Computed values

trigonal AlFe4Ge (P3m1, No. 156) was studied in the RPA on the volume (on r2SCAN's orbitals), where its V_RPA equals 12.44 Å^3/atom.